ordered Zr1.5Ti0.5N [Amm2] by r2SCAN -> mean distance from Ti to its 3 nearest neighbours 2.106 Å